Bi4Te5S (Cm, #8), CB electrons
functional: r2SCAN with spin–orbit coupling
remark: The undoped crystal's own electrons and holes change the coefficient by 10 μV/K or more up to 10¹⁹ per cm³ at 300 K, up to 10¹⁹ at 600 K and up to 10²⁰ at 900 K, and the second set's often at heavier doping and lower temperature too. Those values hang on the gap, and on giving electrons and holes the same relaxation time. r2SCAN usually makes a gap too narrow. HSE06 gives these bands a gap of 0.04 eV
Seebeck coefficient α for a doping density of 1e+18/cm³ at 300 K: -41 μV/K
Seebeck coefficient α for a doping density of 1e+19/cm³ at 300 K: -131 μV/K
Seebeck coefficient α for a doping density of 1e+20/cm³ at 300 K: -51 μV/K

Zn2VN3 (Cmc2_1, #36), CB electrons
functional: HSE06 with spin–orbit coupling
Seebeck coefficient α for a doping density of 1e+18/cm³ at 300 K: -465 μV/K
Seebeck coefficient α for a doping density of 1e+19/cm³ at 300 K: -271 μV/K
Seebeck coefficient α for a doping density of 1e+20/cm³ at 300 K: -105 μV/K
Seebeck coefficient α for a doping density of 1e+21/cm³ at 300 K: -29 μV/K

YTa3N6 (P2_1/m, #11), positive charge carriers (holes)
functional: r2SCAN with spin–orbit coupling
remark: The undoped crystal's own electrons and holes change the coefficient by 10 μV/K or more up to 10¹⁹ per cm³ at 900 K, and the second set's often at heavier doping and lower temperature too. Those values hang on the gap, and on giving electrons and holes the same relaxation time. r2SCAN usually makes a gap too narrow. HSE06 gives these bands a gap of 1.29 eV
Seebeck coefficient α for a doping density of 1e+18/cm³ at 300 K: 517 μV/K
Seebeck coefficient α for a doping density of 1e+19/cm³ at 300 K: 325 μV/K
Seebeck coefficient α for a doping density of 1e+20/cm³ at 300 K: 159 μV/K
Seebeck coefficient α for a doping density of 1e+21/cm³ at 300 K: 53 μV/K

Ca2Bi2O5 (P-1, #2), CB electrons
functional: HSE06
Seebeck coefficient α for a doping density of 1e+18/cm³ at 300 K: -634 μV/K
Seebeck coefficient α for a doping density of 1e+19/cm³ at 300 K: -435 μV/K
Seebeck coefficient α for a doping density of 1e+20/cm³ at 300 K: -238 μV/K
Seebeck coefficient α for a doping density of 1e+21/cm³ at 300 K: -35 μV/K